DFT results

InSeO3F (space group P-1) by vdW-DF-cx → hole mass (harmonic mean over directions) 2.689 m_e
Li2CaMgBr6 (space group R3) by EV93 → hole mass (harmonic mean over directions) 1.127 m_e
ZnGeTeO6 (space group P312) by DFT (PBEsol) → hole mass (harmonic mean over directions) 3.114 m_e, shear modulus (Hill average) 60.57 GPa, Young's modulus (Hill average) 159.5 GPa, elastic constant C11 308.9 GPa, elastic constant C12 147.7 GPa
Pb2ScBiSn2O9 (space group Cmmm) by BLYP (remark: doubtful) → hole mass (harmonic mean over directions) 1.558 m_e
RbKCu2C4 (space group P-4m2), superlattice with 1/1 periodicity by DFT (PBEsol) (remark: doubtful) → hole mass (harmonic mean over directions) 1.106 m_e
AuPS2 (space group Pm) by r2SCAN+D3(BJ) (remark: doubtful) → hole mass (harmonic mean over directions) 0.820 m_e
LuInP2O8 (space group I-4m2) by r2SCAN meta-GGA → hole mass (harmonic mean over directions) 2.854 m_e, shear modulus (Hill average) 73.35 GPa, Young's modulus (Hill average) 191.2 GPa, highest zone-centre vibration of the computed cell 1065 cm⁻¹, energy of mixing from LuPO4 and InPO4 in the I41/amd structure 2.057 meV/atom, Poisson's ratio (Hill average) 0.303
Pb3Sb2O8 (space group C2/m), +1.5% biaxial strain in the (001) plane by DFT-LDA → hole mass (harmonic mean over directions) 1.339 m_e
ZnTiN2 (space group I-42d) by WC → hole mass (harmonic mean over directions) 0.946 m_e
Pb2HfZrO6 (space group Amm2), superlattice with 2/2 periodicity by vdW-DF-C09 → hole mass (harmonic mean over directions) 0.583 m_e
cinnabar-type HgSe, at 2 GPa by r2SCAN+D3(BJ) → hole mass (harmonic mean over directions) 0.905 m_e [lab value: HgSe (zinc blende, F-43m) at ambient pressure: hole mass 0.78 m_e]
InAl3As4 (space group Pm) by DFT-LDA → hole mass (harmonic mean over directions) 0.220 m_e